Na4AgI5 (space group R-3m, no. 166) was studied in r²SCAN, where its volume of the conventional unit cell (hexagonal axes, 30 atoms) equals 978.1 Å³ and its volume per atom equals 32.60 Å³.